Calculations on orthorhombic Sr₂BiInSe₅ [Cmc2₁, orthorhombic] with r²SCAN+rVV10 yield a Bader volume averaged over Sr sites of 19.8 Å³, a Bader volume averaged over Bi sites of 23.4 Å³, a Bader volume averaged over In sites of 19.6 Å³ and a Bader volume averaged over Se sites of 34.0 Å³. With r²SCAN, we obtain for Ta4Nb3 [R-3m] a Bader volume averaged over Ta sites of 18.8 Å³ and a Bader volume averaged over Nb sites of 17.1 Å³. With r²SCAN+rVV10, we obtain for monoclinic Ba₄PtSeBr₂ [P2/m, monoclinic] a Bader volume averaged over Ba sites of 29.9 Å³, a Bader volume averaged over Pt sites of 44.8 Å³, a Bader volume averaged over Se sites of 42.2 Å³ and a Bader volume averaged over Br sites of 42.6 Å³. Calculations on Ni2Si [Cmcm] with r²SCAN yield a Bader volume averaged over Ni sites of 10.5 Å³ and a Bader volume averaged over Si sites of 10.8 Å³. Calculations on Cs3As2Br9 [P-3m1] with r²SCAN+rVV10 yield a Bader volume averaged over Cs sites of 37.4 Å³, a Bader volume averaged over As sites of 15.9 Å³ and a Bader volume averaged over Br sites of 36.4 Å³. With r²SCAN, we obtain for BaOsTeO6 [P312] a Bader volume averaged over Ba sites of 26.1 Å³, a Bader volume averaged over Os sites of 12.1 Å³, a Bader volume averaged over Te sites of 9.6 Å³ and a Bader volume averaged over O sites of 15.4 Å³. With r²SCAN, we obtain for ScIrCuAl [F-43m] a Bader volume averaged over Sc sites of 9.5 Å³, a Bader volume averaged over Ir sites of 27.6 Å³, a Bader volume averaged over Cu sites of 15.2 Å³ and a Bader volume averaged over Al sites of 7.5 Å³. With r²SCAN, we obtain for Ag2HgO2 [P43212] a Bader volume averaged over Ag sites of 18.5 Å³, a Bader volume averaged over Hg sites of 20.3 Å³ and a Bader volume averaged over O sites of 11.8 Å³.